Computed values

triclinic Cu2Fe3Sn(PO4)6 (space group P1) | r²SCAN+U | magnetic moment per atom 0.12 μ_B/atom